Calculated properties

compound  space group  theory  remark  net moment [μB/formula unit]
Fe4Ge3  P-3m1  DFT (r2SCAN)  the magnetic order is undecided  4.92
Mg$_2$GeSeBrCl$_3$  P3m1  DFT (r2SCAN)  -  0.00
Pb$_3$CuY$_5$  P6$_3$/mcm  DFT-PBE  -  0.00
RuAuF6  R-3m  MGGAC  another spin order may be lower  3.00
Ir$_3$Nd$_5$  I4/mcm  DFT (r2SCAN)  4f moments left out  0.00
Sc3TaO7  C2/m  DFT (r2SCAN)  -  0.00
Ho2Sc  R-3m  DFT (r2SCAN)  4f moments left out  0.00
CsAlF4  I41/amd  DFT-PBE  -  0.00